Calculated properties

When Ta4AlC3 MAX phase is calculated with r2SCAN-L, the cell volume V is 204.8 Å³ and the number of formula units Z is 2.
We ran PET-MAD-S 1.6+D3(BJ) (machine-learned potential) on monoclinic PoTeSe4 (C2) and found that its cell volume V is 700.5 Å³, its number of atoms in the cell is 24 and its volume per atom is 29.19 Å³.
We ran DFT (r2SCAN) on monoclinic potassium indium fluoride KIn2F8 (C2/m) and found that its cell volume is 286.2 Å³ and its number of atoms in the cell is 22.
When trigonal In2PAs (P3m1) is calculated with GFN1-xTB (tight binding), the unit cell volume is 218.2 Å³ and the number of formula units Z is 2.
When rhombohedral CoPdSi2Ge2 (R-3m) is calculated with DFT (PBEsol), the unit cell volume (hexagonal axes, 18 atoms) is 270.6 Å³.
When tetragonal calcium strontium titanium oxide CaSrTi2O6 (P4/mmm) is calculated with revPBE, the unit cell volume is 122.0 Å³ and the number of formula units Z is 1.
When Cr3AlC2 MAX phase is calculated with DFT (PBEsol), the conventional cell volume is 120.5 Å³ and the number of formula units Z is 2.
We ran MACE-MPA-0 (machine-learned potential) on tetragonal CuZnHgBS4 (I-4) and found that its unit cell volume is 293.7 Å³ and its number of formula units Z is 2.